Task: estimate the PBEsol result for hexagonal LiO (space group P63/mmc) (+1.5% biaxial strain in the (0001) plane).
Answer: strain perpendicular to the (0001) plane -0.243 %

Task: estimate the PBEsol result for GaAl2P2As (space group P3m1) (+2% biaxial strain in the (0001) plane).
Answer: strain perpendicular to the (0001) plane -1.000 %

Q: What does PBEsol give for ordered Mg0.5Cd0.5Te (space group P3m1) (-1.5% biaxial strain in the (0001) plane)?
A: The strain perpendicular to the (0001) plane is 1.281 %.

Task: estimate the r2SCAN result for rhombohedral germanium(II) telluride (-0.75% biaxial strain in the (0001) plane).
Answer: strain perpendicular to the (0001) plane 0.917 %

Q: What does PBEsol give for ordered Sn0.5Ge0.5S0.5Se0.5 (space group R3m) (+3% biaxial strain in the (0001) plane)?
A: The strain perpendicular to the (0001) plane is -3.362 %.